Au2Ga13 in P-1
functional: r²SCAN
resistivity times mean free path along worst axis: 16.9 ×10⁻¹⁶ Ω m²

Ni-Pt-Ga compound NiPt₃Ga in Cmcm
functional: r²SCAN
resistivity times mean free path along worst axis: 19.3 ×10⁻¹⁶ Ω m²
spin polarisation of current: 59 %

Ni5Ir2Ga in Fmmm
functional: r²SCAN
resistivity times mean free path along worst axis: 10.0 ×10⁻¹⁶ Ω m²
spin polarisation of current: 33 %

strontium copper silicide SrCuSi in P6̄m2
functional: r²SCAN
resistivity times mean free path along worst axis: 62.8 ×10⁻¹⁶ Ω m²

Ca-Au-Ga compound CaAuGa₃ in I4mm
functional: r²SCAN
resistivity times mean free path along worst axis: 13.5 ×10⁻¹⁶ Ω m²

europium molybdenum oxide EuMoO₄ in I4₁/a
functional: r²SCAN
resistivity times mean free path along worst axis: 669 ×10⁻¹⁶ Ω m²
spin polarisation of current: 100 %

La-Pd-Al compound La₂Pd₂Al in C2/c
functional: r²SCAN
resistivity times mean free path along worst axis: 24.2 ×10⁻¹⁶ Ω m²

Fe-Pd-Pt compound Fe₄PdPt₅ in P4/mmm
functional: r²SCAN
resistivity times mean free path along worst axis: 50.9 ×10⁻¹⁶ Ω m²